First-principles data

When HfTe (P4/nmm) is calculated with r2SCAN+rVV10, the CIELAB lightness is 71, the a* value is -3, the color parameter b* is 1 and the C*_ab is 3.